First-principles data

r²SCAN, harmonic, at constant volume run on KBH4 in #216 finished: harmonic heat capacity at 298 K by r2SCAN = 73.2 J/(mol K); vs experimental value: KBH4 (Fm-3m): heat capacity = 96.2 J/(mol K) (298 K)
r²SCAN, harmonic run on Na2Sr2Ti4VSi2O16(PO4) in C2 finished: ratio of the lowest phonon gap's upper edge to its lower (1 if there is no gap) by r2SCAN = 1, zero-point energy by r2SCAN = 77.4 meV per atom, vibrational entropy at 298 K by r2SCAN = 573 J/(mol K)
DFT (PBEsol) run on TiNiSb in F-43m finished: lowest optical phonon at the zone centre (negative if imaginary) = 214.3 cm⁻¹, mean linear thermal expansion coefficient at 300 K = 9.672 10⁻⁶/K, mean Grüneisen parameter at 300 K = 1.710, heat capacity at constant pressure at 300 K = 73.47 J/(mol K), entropy at 298.15 K = 97.38 J/(mol K)
PET-OMAD-S (machine-learned potential) run on intermetallic LuIn3 in #221 finished: lowest optical phonon at the zone centre (negative if imaginary) = 83.06 cm⁻¹, mean linear thermal expansion coefficient at 300 K = 15.55 10⁻⁶/K, mean Grüneisen parameter at 300 K = 1.669, heat capacity at constant pressure at 300 K = 100.48 J/(mol K), entropy at 298.15 K = 194.20 J/(mol K)